According to phonons alone in PBEsol, at 300 K, PtMg2 [I4/mcm] has an electron MFP at 300 K of 22.8 nm.

According to phonons alone in PBEsol, at 300 K, Ru2ThGe2 [I4/mmm] has an electron MFP at 300 K of 6.9 nm.

At the phonons alone in r2SCAN, at 300 K level, PbGa3Zn2Ba5 [P-6m2] shows an electron MFP at 300 K of 11.1 nm.

At the phonons alone in PBEsol, at 300 K level, ZnBeRh2 [P4/mmm] shows an electron MFP at 300 K of 9.2 nm.

At the phonons alone in PBEsol, at 300 K level, Y2CoRuGa [Imm2] shows an electron MFP at 300 K of 4.9 nm.

According to phonons alone in PBEsol, at 300 K, AlZr2C MAX phase [P6_3/mmc] has an electron MFP at 300 K of 9.8 nm.

At the phonons alone in PBEsol, at 300 K level, BeAu2 [I4/mmm] shows an electron MFP at 300 K of 13.3 nm.

At the phonons alone in PBEsol, at 300 K level, Ti2PTe2 [R-3m] shows an electron MFP at 300 K of 4.9 nm.

According to phonons alone in PBEsol, at 300 K, PdMg2 [I4/mcm] has an electron MFP at 300 K of 24.0 nm.

According to phonons alone in PBEsol, at 300 K, Hg4Mg3Ca [Im-3m] has an electron MFP at 300 K of 7.1 nm.

According to phonons alone in PBEsol, at 300 K, RhNiLiGe [F-43m] has an electron MFP at 300 K of 18.1 nm.

According to phonons alone in PBEsol, at 300 K, CsCl-type InY has an electron MFP at 300 K of 9.5 nm.

According to phonons alone in PBEsol, at 300 K, AgCu4Zr [F-43m] has an electron MFP at 300 K of 3.9 nm.

According to phonons alone in PBEsol, at 300 K, PtGa [Pnma] has an electron MFP at 300 K of 11.3 nm.

According to phonons alone in PBEsol, at 300 K, TaNb [Pm-3m] has an electron MFP at 300 K of 3.2 nm.

At the phonons alone in PBEsol, at 300 K level, BaGe2 [P-3m1] shows an electron MFP at 300 K of 15.9 nm.

According to phonons alone in PBEsol, at 300 K, Ti2InSc2N3 [P3m1] has an electron MFP at 300 K of 3.7 nm.

At the phonons alone in PBEsol, at 300 K level, NiSrGeH [P4/nmm] shows an electron MFP at 300 K of 4.1 nm.

At the phonons alone in r2SCAN, at 300 K level, Pd2CuZn [P4/mmm] shows an electron MFP at 300 K of 53.9 nm.

According to phonons alone in PBEsol, at 300 K, Hg4YCs [P6/mmm] has an electron MFP at 300 K of 4.0 nm.

At the phonons alone in PBEsol, at 300 K level, ReB2-type WB2 shows an electron MFP at 300 K of 28.8 nm.

At the phonons alone in PBEsol, at 300 K level, ZnThSi [P6_3/mmc] shows an electron MFP at 300 K of 22.0 nm.

According to phonons alone in PBEsol, at 300 K, Ag3Li [Pm-3m] has an electron MFP at 300 K of 30.9 nm.